{"compound": "Sc2Te3", "space_group": "Fddd", "system": "Fe_{Sc} center, at (0.12, 0.12, 0.04), Wyckoff 16g, synthesis conditions most conducive to this defect", "method": "r²SCAN+rVV10 with HSE06 band edges", "formation energy with Fermi level at valence band top (charge +1) [eV]": 1.16, "formation energy with Fermi level at valence band top (charge 0) [eV]": 0.87, "formation energy with Fermi level at valence band top (charge -1) [eV]": 1.04, "formation energy with Fermi level at valence band top (charge -2) [eV]": 1.82}
{"compound": "Y3NiPt2Sn3", "space_group": "P-62m", "method": "r2SCAN", "unscreened plasma energy of free electrons [eV]": 3.02, "least unscreened plasma energy over polarisations [eV]": 2.44, "lowest plasmon [eV]": 14.74, "sunlight absorbed by an opaque piece [%]": 46, "daylight through a 10 nm film [%]": 27, "width of hyperbolic range [eV]": 0.00}
{"compound": "defect chalcopyrite CdAl2Te4", "system": "Li_{Cd} center, at the chemical potential limit most favorable to the defect", "method": "r²SCAN+rVV10 with HSE06 band edges", "remark": "further charges may be stable", "formation energy with Fermi level at valence band top (charge 0) [eV]": 0.81, "formation energy with Fermi level at valence band top (charge -1) [eV]": 1.21}
{"compound": "BaIr2Zn2", "space_group": "I4/mmm", "method": "r2SCAN", "mean interband ε2 from 800 to 2500 nm": 23}
{"compound": "La2YMgFe", "space_group": "P4/mmm", "method": "r2SCAN", "states at the Fermi level [per eV per atom]": 1.10}
{"compound": "HgCdS2", "space_group": "Pna21", "system": "In_{Cd} center", "method": "r²SCAN+rVV10 with HSE06 band edges", "transition level above valence band (+1/0) [eV]": 1.31, "transition level below conduction band (+1/0) [eV]": 0.01}
{"compound": "CrMn3S6", "space_group": "R-3", "system": "neutral V_{Mn} center (site 2 of 2), 30-atom simulation cell, with respect to the elemental phases", "method": "PBEsol", "formation energy [eV]": 1.94}
{"compound": "Y4N3", "space_group": "I4/mmm", "method": "r2SCAN", "volume [Å³/atom]": 17.0}